Computed values

When a Zn antisite on the Te site (Zn(Te)) in ordered Mg0.75Zn0.25Te (P-43m, cubic) (under the most favorable growth conditions for the defect) is calculated with r²SCAN+rVV10 with HSE06 band edges (remark: further charges may be stable), the ΔEf(q = +2) with the Fermi energy at the VBM is 0.55 eV, the ΔEf(q = +1) with the Fermi energy at the VBM is 1.83 eV, the ΔEf(q = 0) with the Fermi energy at the VBM is 3.23 eV, the ΔEf(q = -1) with the Fermi energy at the VBM is 5.50 eV, the ΔEf(q = -2) with the Fermi energy at the VBM is 8.45 eV and the ΔEf(q = -3) with the Fermi energy at the VBM is 12.13 eV.
We ran r²SCAN on an In-on-Sn substitution (In(Sn)) in intermetallic Y2ZnSn (P-1, triclinic) (1 in every 8 substituted) and found that its ΔE_sub is 0.77 eV.
When zirconium molybdenum sulfide (ZrMoS4) (Cm, monoclinic) is calculated with rVV10, the mean atomic volume is 20.3 Å³/atom.
When amorphous Fe-B-Si (17 at.% B and 13 at.% Si, balance Fe) is calculated with r²SCAN (remark: a learned potential made the glass; this method failed its lab check), the phonon thermal conductivity at 300 K is 0.92 W/(m·K).
We ran r²SCAN+U+rVV10 on MnC4H4O4·4H2O (P-1, triclinic) and found that its mh* along a is 4.2 mₑ, its hole effective mass mh* at 14° from the b* axis is 17 mₑ and its valence-band hole effective mass at an angle of 17° to the reciprocal axis c* is 36 mₑ.
We ran r²SCAN+U on V3Si2O8 (Pc, monoclinic) and found that its elastic stiffness C11 is 344 GPa, its elastic stiffness C12 is 123 GPa, its elastic stiffness C13 is 125 GPa, its elastic stiffness C22 is 341 GPa, its elastic stiffness C23 is 99.1 GPa and its elastic stiffness C33 is 303 GPa.
We ran DFT-LDA on intermetallic RhCuGa2 (I-4m2, tetragonal) and found that its mean atomic volume is 13.0 Å³/atom.
We ran r²SCAN on intermetallic YRh2Ga2 (P4/nmm, tetragonal) and found that its imaginary part of the interband dielectric function at 0.5 eV is 71, its imaginary part of the interband dielectric function at 0.75 eV is 43, its imaginary part of the interband dielectric function at 1 eV is 41, its imaginary part of the interband dielectric function at 1.25 eV is 31, its imaginary part of the interband dielectric function at 1.5 eV is 27 and its imaginary part of the interband dielectric function at 2 eV is 16.